DFT results

Task: estimate the DFT-LDA result for PdSi2 (Fm-3m, No. 225).
Answer: conventional cell volume 188.2 Å³ and number of atoms in the cell 12

Task: estimate the r2SCAN+SOC result for TiV6Ga (Amm2, No. 38).
Answer: conventional cell volume 221.5 Å³ and number of formula units Z 2

Q: What does r2SCAN meta-GGA give for Ti3CoRh2 (P4/mmm, No. 123) (remark: doubtful)?
A: The conventional cell volume (Z = 1) is 85.82 Å³ and the volume per atom is 14.30 Å³.

Task: estimate the SevenNet-0 (machine-learned potential) result for PtSi (P2_13, No. 198).
Answer: conventional cell volume (8 atoms) 121.2 Å³ and volume per atom 15.14 Å³